Simulation summary

Task: estimate the r2SCAN result for Ba9Nb2(N3)N9 (P-1).
Answer: calculated energy band gap 1.53 eV

Task: estimate the r2SCAN result for Ca3Ir4Ga7 (C2/m).
Answer: electron occupation of the 5d subshell per iridium atom 8.3, band center ε_5d − EF of occupied Ir states -2.60 eV, electron occupation of the 4s subshell per gallium atom 1.2, band center ε_4s − EF of occupied Ga states -6.73 eV, electron occupation of the 4p subshell per gallium atom 2.2 and band center ε_4p − EF of occupied Ga states -3.48 eV

Task: estimate the r2SCAN result for MnAl5 (Pmma) (remark: metallic, and in good metals electrons carry most of the heat).
Answer: bulk-to-shear modulus ratio 1.73, vl 6.65 km/s, transverse sound velocity 3.80 km/s, Debye velocity 4.22 km/s, Debye temperature 506 K and glass limit of κ_lat 1.3 W m⁻¹ K⁻¹

Q: What does r2SCAN give for the (100) facet of IrPd3 (I4/mmm) (3.9 Å thick film)?
A: The calculated energy band gap is 0.00 eV.

Task: estimate the PBEsol result for MgLa2GeO6 (R-3) (-3% biaxial strain in the (0001) plane, other dimensions held).
Answer: electron effective mass 1.17 m_e

Task: estimate the r2SCAN with spin–orbit coupling result for CsTlB2Cl8 (R-3).
Answer: valence-band spin-splitting energy 0.00 meV, α (VB spin splitting) 0.00 eV Å, conduction-band spin splitting 0.00 meV and spin-splitting parameter α of the conduction band 0.00 eV Å

Q: What does r2SCAN give for Fr2RaZn3F12 (R-3m)?
A: The electron occupation of the 3d subshell per zinc atom is 9.7, the band center ε_3d − EF of occupied Zn states is -4.35 eV, the electron occupation of the 2p subshell per fluorine atom is 5.7 and the band center ε_2p − EF of occupied F states is -2.14 eV.

Task: estimate the r2SCAN+rVV10 shifted to the HSE06 gap result for Cs2DyCl5 (Pnma) (remark: 4f levels left out).
Answer: direct absorption edge (α = 1 μm⁻¹) 6.21 eV, calculated absorption threshold measured from the band-gap energy 0.05 eV, direct absorption edge (α = 10 μm⁻¹) 6.77 eV, α at 589 nm (direct transitions only) 0.00 per μm and theoretical maximum power conversion efficiency of a 0.5 μm thick solar cell from direct absorption 0.0 %